Calculated properties

| crystal | space group | theory | result |
|---|---|---|---|
| rhombohedral RbLaSe₂(0001) on top of orthorhombic BaSi₂O₅(100) | - | r²SCAN+rVV10 | separation work 0.89 J m⁻²; shortest distance across the interface 2.82 Å; interface dipole Δ -1.07 eV |
| OSi₂Sr₆ | P2₁/c, No. 14 | DFT (r2SCAN) | C46 -0.4 GPa |